[hybrid DFT (HSE06)] SnTe (space group Pnma): absorption edge at α = 10 μm⁻¹ = 1.430 eV, reflectance R at λ = 589 nm = 53.69 %, index of refraction at 589 nm = 5.147, k at 589 nm = 2.583, index of refraction at 193 nm = 0.878, k at 193 nm = 1.900; vs experiment: SnTe (rock salt, Fm-3m): refractive index = 6.5 (300 K)
[DFT (r2SCAN)] TiPbAs2O8 (space group P-3): absorption edge at α = 10 μm⁻¹ = 3.498 eV, reflectance R at λ = 589 nm = 14.36 %, index of refraction at 589 nm = 2.220, k at 589 nm = 0.000, index of refraction at 193 nm = 2.356, k at 193 nm = 1.371
[DFT (r2SCAN)] SnBa2O4 (space group Fddd): absorption edge at α = 10 μm⁻¹ = 4.324 eV, reflectance R at λ = 589 nm = 10.07 %, index of refraction at 589 nm = 1.930, k at 589 nm = 0.000, index of refraction at 193 nm = 2.114, k at 193 nm = 0.615
[HSE06+D3] H8TiN2F6 (space group P-3m1), at 3 GPa: absorption edge at α = 10 μm⁻¹ = 7.342 eV, reflectance R at λ = 589 nm = 4.261 %, index of refraction at 589 nm = 1.520, k at 589 nm = 0.000, index of refraction at 193 nm = 1.729, k at 193 nm = 0.000